Computed values

orthorhombic SrAg3Zn2 (space group Cmcm, #63) | r²SCAN | C11 77.0 GPa | C12 40.6 GPa | C13 40.4 GPa | C22 97.4 GPa | C23 55.1 GPa | C33 103 GPa
monoclinic Sc6AsS5 (space group C2/m, #12) | r²SCAN | C11 175 GPa | C12 56.6 GPa | C13 76.1 GPa | C22 176 GPa | C23 75.2 GPa | C33 157 GPa
monoclinic TiV5C6 (space group C2/m, #12) | r²SCAN | C46 20.1 GPa
tetragonal Hf2InSb3 (space group P-4m2, #115) | r²SCAN | C11 159 GPa | C12 73.3 GPa | C13 52.4 GPa | C33 181 GPa | C44 36.2 GPa | C66 94.2 GPa
ScTi5N4 (space group C2/m) | r²SCAN | C11 417 GPa | C12 103 GPa | C13 122 GPa | C22 433 GPa | C23 92.5 GPa | C33 366 GPa
monoclinic C10H8CdN6Se2 (space group P2_1/c, #14) | r²SCAN+rVV10 | C44 7.2 GPa | C55 3.2 GPa | C66 2.3 GPa | C15 -0.8 GPa | C25 0.2 GPa | C35 -1.8 GPa
monoclinic Cu2Au5Ga2 (space group C2/m, #12) | r²SCAN | C44 33.7 GPa | C55 27.0 GPa | C66 13.2 GPa | C15 5.7 GPa | C25 9.7 GPa | C35 -28.4 GPa
GaNbF6 (space group R-3) | r²SCAN | C11 12.7 GPa | C12 3.5 GPa | C13 8.4 GPa | C33 19.1 GPa | C44 6.3 GPa | C14 -3.3 GPa
hexagonal BiPd2Te2 (space group P6_3/mmc, #194) | r²SCAN+rVV10 | C11 96.5 GPa | C12 63.4 GPa | C13 37.0 GPa | C33 76.6 GPa | C44 27.4 GPa
RbAu4In2 (space group I4/mcm) | r²SCAN | C11 78.9 GPa | C12 36.0 GPa | C13 60.2 GPa | C33 175 GPa | C44 13.5 GPa | C66 20.5 GPa
orthorhombic Cu6InGe (space group Pmm2, #25) | r²SCAN | C11 221 GPa | C12 107 GPa | C13 100 GPa | C22 167 GPa | C23 112 GPa | C33 186 GPa
Ba4Ni3C5 (space group C2/m) | r²SCAN | C46 -1.9 GPa